Computed values

r2SCAN+rVV10 gives InSb₂Se₄Br [C2/m] an exfoliation energy without layer relaxation of 32.5 meV/Å², a bulk layer spacing d of 5.99 angstrom and a min. interlayer contact length of 3.44 angstrom.

r2SCAN+rVV10 predicts that InSb₂S₄Cl [C2/m] has an exfoliation energy without layer relaxation of 36.3 meV/Å², a bulk layer spacing d of 5.73 angstrom and a min. interlayer contact length of 3.36 angstrom.